DFT results

formula	space group	method	ΔHf [eV/atom]
Au3Th	P63/mmc	r2SCAN	-0.68